We ran HSE06 + spin-orbit coupling on electrons as charge carriers in Bi₄SeS₅ (No. 12) and found that its peak relaxation-time-normalized power factor at 300 K is 7.5 ×10¹⁰ W/(m K² s), its peak relaxation-time-normalized power factor at 600 K is 20 ×10¹⁰ W/(m K² s) and its peak relaxation-time-normalized power factor at 900 K is 32 ×10¹⁰ W/(m K² s).
When electrons as charge carriers in Sr₅Ge₃ (No. 140) is calculated with HSE06 + spin-orbit coupling, the peak relaxation-time-normalized power factor at 300 K is 3.4 ×10¹⁰ W/(m K² s), the peak relaxation-time-normalized power factor at 600 K is 10 ×10¹⁰ W/(m K² s) and the peak relaxation-time-normalized power factor at 900 K is 16 ×10¹⁰ W/(m K² s).
We ran r²SCAN + spin-orbit coupling on holes in chalcopyrite ZnGeP2 (I-42d) and found that its peak relaxation-time-normalized power factor at 300 K is 15 ×10¹⁰ W/(m K² s), its peak relaxation-time-normalized power factor at 600 K is 43 ×10¹⁰ W/(m K² s) and its peak relaxation-time-normalized power factor at 900 K is 76 ×10¹⁰ W/(m K² s).
We ran HSE06 + spin-orbit coupling on holes in CsSn2Cl5 (I4/mcm) and found that its peak relaxation-time-normalized power factor at 300 K is 13 ×10¹⁰ W/(m K² s), its peak relaxation-time-normalized power factor at 600 K is 16 ×10¹⁰ W/(m K² s) and its peak relaxation-time-normalized power factor at 900 K is 16 ×10¹⁰ W/(m K² s).
We ran r²SCAN + spin-orbit coupling on electrons as charge carriers in Ca₄GeN₄ (No. 14) and found that its peak relaxation-time-normalized power factor at 300 K is 2.5 ×10¹⁰ W/(m K² s), its peak relaxation-time-normalized power factor at 600 K is 6.5 ×10¹⁰ W/(m K² s) and its peak relaxation-time-normalized power factor at 900 K is 11 ×10¹⁰ W/(m K² s).
When free holes in GaAl₂N₃ (No. 9) is calculated with r²SCAN + spin-orbit coupling, the peak relaxation-time-normalized power factor at 300 K is 37 ×10¹⁰ W/(m K² s), the peak relaxation-time-normalized power factor at 600 K is 79 ×10¹⁰ W/(m K² s) and the peak relaxation-time-normalized power factor at 900 K is 110 ×10¹⁰ W/(m K² s).
When electrons as charge carriers in AgInGeTe₄ (No. 82) is calculated with HSE06 + spin-orbit coupling, the peak relaxation-time-normalized power factor at 300 K is 8.3 ×10¹⁰ W/(m K² s), the peak relaxation-time-normalized power factor at 600 K is 24 ×10¹⁰ W/(m K² s) and the peak relaxation-time-normalized power factor at 900 K is 37 ×10¹⁰ W/(m K² s).
We ran r²SCAN + spin-orbit coupling on free holes in scheelite-type thorium germanate and found that its peak relaxation-time-normalized power factor at 300 K is 28 ×10¹⁰ W/(m K² s), its peak relaxation-time-normalized power factor at 600 K is 33 ×10¹⁰ W/(m K² s) and its peak relaxation-time-normalized power factor at 900 K is 34 ×10¹⁰ W/(m K² s).